Simulation summary

Gd2Ta11Os7 (#10); DFT-r2SCAN; average volume per atom 17.3 Å³/atom
chalcopyrite zinc tin nitride; DFT-r2SCAN; theoretical density 6.53 g/cm³; formation energy ΔEcp relative to the most competing phases 8 meV/atom; cohesive energy 3.66 eV atom⁻¹